When HfFeAl (Imma) is calculated with r2SCAN + SOC, the orbital magnetic moment of iron with spins along the b axis is 0.067 μ_B and the orbital moment per Fe atom (M ∥ a) is 0.096 μ_B.

When TlF3 (Pnma) is calculated with r²SCAN, the energy above the hull (EAH) is 0.0 meV per atom, the crystal binding energy relative to isolated atoms is 3.19 eV per atom, the calculated density is 8.67 g cm⁻³ and the spin-orbit-corrected formation energy per atom is -1.970 eV per atom. As measured, it has a density of 8.65 g/cm³ (orthorhombic) and a formation enthalpy of -136.9 kcal/mol (298 K).

When NiAu₄ (I4/mmm) is calculated with EAM (force field), the bulk elastic modulus is 159 GPa.

We ran HISS on the (100) face of AlB₂N₂P (I4̄m2) (4.5 Å thick film) (remark: doubtful) and found that its work function Φ is 4.85 eV.